| crystal | symmetry | functional | result |
|---|---|---|---|
| TaEr₈Eu₇Te₁₆ | #166 | r²SCAN+rVV10 | cell volume (hexagonal axes) 2860 Å³; number of atoms in the cell 96 |
| Rh | Fm-3m | GGA-PBEsol | cell volume 54.47 Å³; number of atoms in the cell 4; volume per atom 13.62 Å³ |
| Cu₂NiCa | #160 | HSE06 hybrid DFT | cell volume (hexagonal axes, Z = 3) 214.4 Å³ |
| 4H-C | - | WC | cell volume (8 atoms) 45.27 Å³; volume per atom 5.659 Å³ |
| hexagonal NiMg₂ | - | DFT-LDA | cell volume 288.0 Å³; number of atoms in the cell 18 |
| Zr₂La₂S₇ | #227 | SevenNet-0 (machine-learned potential) | cell volume (88 atoms) 2203 Å³ |
| cubic HgF₂ | - | GGA-PBE | cell volume 180.5 Å³; number of atoms in the cell 12; volume per atom 15.04 Å³ |
| AuKCl₂ | #12 | optB88-vdW | cell volume 292.2 Å³; number of formula units Z 2; volume per atom 36.52 Å³ |